First-principles data

formula  symmetry  case  method  result
ZrBrCl  -  Se substituting for Cl in a sheet, 25% Se  TM  cell spin magnetic moment 0.993 Bohr magnetons; largest local spin magnetic moment μ<sub>spin</sub> 0.256 Bohr magnetons
tetragonal MgPd<sub>7</sub>Sb<sub>2</sub>  I4/mmm  -  r2SCAN meta-GGA  cell volume per atom 18 A^3/atom
hexagonal CuMgAs  P6<sub>3</sub>mc  -  r2SCAN meta-GGA  electronic DOS in a window of about ±0.2 eV centered on the Fermi energy 0.062 states/eV per atom
tetragonal Zr<sub>2</sub>Ni<sub>2</sub>Pd<sub>2</sub>InAl  P-4m2  -  r2SCAN meta-GGA  Drude plasma frequency 4.08 eV; Fermi velocity v<sub>F</sub> (rms) 3.85 ×10⁵ m/s; ρ·λ 12.0 ×10⁻¹⁶ Ω m²; ω<sub>p</sub>,min 4.01 eV; largest intraband plasma frequency 4.11 eV; resistivity–mean free path product along the best axis 11.5 ×10⁻¹⁶ Ω m²
TlCrF4  C2/c  -  r²SCAN+U  bulk modulus B<sub>0</sub> 45 GPa
tetragonal NaCaBi  P4/nmm  (110)-oriented surface  r2SCAN meta-GGA  surface ionisation energy 3.3 eV
triclinic Pd<sub>6</sub>Cu<sub>2</sub>AgZn<sub>3</sub>  P-1  -  r2SCAN meta-GGA  average nearest-neighbor distance around Ag (CN = 12) 2.763 Å
monoclinic NaYAs<sub>2</sub>O<sub>7</sub>  C2  -  r2SCAN meta-GGA  EFG tensor eigenvalue V<sub>zz</sub> for Na 1.52 ×10²¹ V/m²; sodium electric field gradient (EFG) asymmetry parameter 0.43; Na quadrupolar coupling constant C<sub>Q</sub> (absolute value) 3.82 MHz; position of the highest-frequency peak in the sodium NQR spectrum 1.97 MHz; EFG tensor eigenvalue V<sub>zz</sub> for Y 2.61 ×10²¹ V/m²; yttrium electric field gradient (EFG) asymmetry parameter 0.11
rhombohedral ZrSe<sub>2</sub>  R-3m  on the lattice of SnSe2  rev-vdW-DF2  bulk modulus B<sub>0</sub> 27 GPa
monoclinic Sn<sub>2</sub>Se<sub>5</sub>  C2/m  -  PET-MAD-S 1.6 (machine-learned potential)  frequency of the lowest Γ-point optical mode (negative values denote imaginary frequencies) -117.3 cm-1
tetragonal ZnGeP<sub>2</sub>  P-4m2  at 300 K  r2SCAN meta-GGA  heat-carrier mean free path (median) 490 nm; median speed of heat-carrying phonons 3.1 km/s; median relaxation time τ of the heat carriers 140 ps
rhombohedral MgMn<sub>2</sub>SnO<sub>6</sub>  R3  -  r²SCAN+U  effective valence band density of states (300 K) 9.3e+19 cm⁻³; energy offset ΔE to the next same-spin valence band 0.21 eV; absolute energy difference between the majority- and minority-spin VBMs 2.00 eV